Task: estimate the DFT (r2SCAN) result for ordered CaMg₀.₅Zn₁.₅Pt₂ [#115].
Answer: Drude plasma energy ħΩ_p 4.34 eV, root-mean-square Fermi velocity 6.38 ×10⁵ m/s, ρλ 18.2 ×10⁻¹⁶ Ω m², ħω_p,min 4.01 eV, highest plasma frequency ω_p in any direction 4.50 eV and resistivity × MFP along the best axis 17.1 ×10⁻¹⁶ Ω m²

Task: estimate the r2SCAN+rVV10 result for hafnium zirconium nitride (Hf₂ZrN₂) [#166].
Answer: N(E) within ~0.2 eV of E_F 0.291 states/eV per atom

Task: estimate the r2SCAN+rVV10 result for K(110) on MoSi2(001) (molybdenum disilicide structure).
Answer: work of interfacial separation per unit area 1.05 J m⁻², interfacial work of adhesion (bounded above by 2γ of the metal) 0.26 J m⁻², Young's contact angle 0 ° and equilibrium interfacial distance d_0 2.57 angstrom

Q: What does an optimally tuned hybrid with spin-orbit coupling give for potassium silver indium selenide (K₂AgIn₃Se₆) [#15] (on the r2SCAN+rVV10 structure)?
A: The theoretical VBM–CBM gap is 2.7 eV.